Calculated properties

| formula | space group | functional | result |
|---|---|---|---|
| MgCu2Au8 | C2/m | r2SCAN meta-GGA | minimum copper–gold bond distance d_min 2.69 Å; minimum magnesium–gold bond distance d_min 2.78 Å |
| La6MnSn2S14 | P3 | r2SCAN meta-GGA | minimum tin–sulfur bond distance d_min 2.35 Å; minimum manganese–sulfur bond distance d_min 2.62 Å; minimum lanthanum–sulfur bond distance d_min 2.85 Å |
| CaAg2SnS4 | I222 | r2SCAN meta-GGA | minimum tin–sulfur bond distance d_min 2.41 Å; minimum silver–sulfur bond distance d_min 2.45 Å; minimum calcium–sulfur bond distance d_min 2.87 Å |
| Cs2ZnSiTe4 | Fddd | r²SCAN+rVV10 | minimum silicon–tellurium bond distance d_min 2.52 Å; minimum zinc–tellurium bond distance d_min 2.66 Å; minimum cesium–tellurium bond distance d_min 3.90 Å |
| K4Al3Si3O12 | P-43n | r2SCAN meta-GGA | minimum silicon–oxygen bond distance d_min 1.62 Å; minimum aluminum–oxygen bond distance d_min 1.74 Å; minimum potassium–oxygen bond distance d_min 2.75 Å |
| Fe2Pd4Au3 | C2/m | r2SCAN meta-GGA | minimum iron–palladium bond distance d_min 2.65 Å; minimum iron–gold bond distance d_min 2.75 Å; minimum palladium–gold bond distance d_min 2.76 Å |
| Fr2PdI2Cl4 | I4/mmm | r²SCAN+rVV10 | minimum palladium–chlorine bond distance d_min 2.32 Å; shortest I–I bond length 2.83 Å; minimum francium–chlorine bond distance d_min 3.69 Å |
| CsTlZnF6 | Imma | r2SCAN meta-GGA | minimum zinc–fluorine bond distance d_min 1.94 Å; minimum thallium–fluorine bond distance d_min 2.15 Å; minimum cesium–fluorine bond distance d_min 3.14 Å |
| Ba3ScGa2O8 | C2/m | r2SCAN meta-GGA | minimum gallium–oxygen bond distance d_min 1.83 Å; minimum scandium–oxygen bond distance d_min 2.09 Å; minimum barium–oxygen bond distance d_min 2.55 Å |
| LiLuCu2As2 | P-3m1 | r2SCAN meta-GGA | minimum copper–arsenic bond distance d_min 2.41 Å; minimum lithium–copper bond distance d_min 2.61 Å; minimum lutetium–arsenic bond distance d_min 2.89 Å |
| Rb2Pu3O8(SeO3)2 | P-1 | r2SCAN meta-GGA | minimum selenium–oxygen bond distance d_min 1.69 Å; minimum plutonium–oxygen bond distance d_min 1.77 Å; minimum rubidium–oxygen bond distance d_min 2.87 Å |
| Fr2LiLaI6 | Fm-3m | r²SCAN+rVV10 | minimum lithium–iodine bond distance d_min 2.93 Å; minimum lanthanum–iodine bond distance d_min 3.13 Å; minimum francium–iodine bond distance d_min 4.29 Å |
| Zr3NbSe8 | R-3m | r²SCAN+rVV10 | minimum niobium–selenium bond distance d_min 2.63 Å; minimum zirconium–selenium bond distance d_min 2.68 Å |
| Sr2Ti2Sb2OF2 | I4/mmm | r2SCAN meta-GGA | minimum titanium–oxygen bond distance d_min 2.06 Å; minimum strontium–fluorine bond distance d_min 2.48 Å; minimum titanium–antimony bond distance d_min 2.88 Å |
| CsZn4As3 | P4/mmm | r2SCAN meta-GGA | minimum zinc–arsenic bond distance d_min 2.49 Å; minimum cesium–arsenic bond distance d_min 3.78 Å |
| Rh2CrSn | I4/mmm | r2SCAN meta-GGA | minimum rhodium–chromium bond distance d_min 2.73 Å; minimum rhodium–tin bond distance d_min 2.73 Å |
| magnetoplumbite-type strontium hexaferrite | - | r²SCAN+U | minimum iron–oxygen bond distance d_min 1.86 Å; minimum strontium–oxygen bond distance d_min 2.81 Å |
| BaHg4 | I4/mmm | r2SCAN meta-GGA | shortest Hg–Hg bond length 2.88 Å; minimum barium–mercury bond distance d_min 3.52 Å |
| Y2PdGe3 | Fmmm | r2SCAN meta-GGA | minimum palladium–germanium bond distance d_min 2.39 Å; minimum yttrium–germanium bond distance d_min 3.15 Å |
| HfCuGa | P6_3mc | r2SCAN meta-GGA | minimum copper–gallium bond distance d_min 2.46 Å; minimum hafnium–copper bond distance d_min 2.70 Å |
| Ag2SbO4 | P4122 | r2SCAN meta-GGA | minimum antimony–oxygen bond distance d_min 1.98 Å; minimum silver–oxygen bond distance d_min 2.18 Å |
| KCaTiCl6 | C2/c | r²SCAN+U+rVV10 | minimum titanium–chlorine bond distance d_min 2.43 Å; minimum calcium–chlorine bond distance d_min 2.71 Å; minimum potassium–chlorine bond distance d_min 3.07 Å |
| Sr2PdRhO6 | C2/m | r2SCAN meta-GGA | minimum rhodium–oxygen bond distance d_min 1.97 Å; minimum palladium–oxygen bond distance d_min 2.04 Å; minimum strontium–oxygen bond distance d_min 2.40 Å |
| FrMnAtO6 | P312 | r²SCAN+U | minimum manganese–oxygen bond distance d_min 1.91 Å; minimum astatine–oxygen bond distance d_min 2.01 Å; minimum francium–oxygen bond distance d_min 3.12 Å |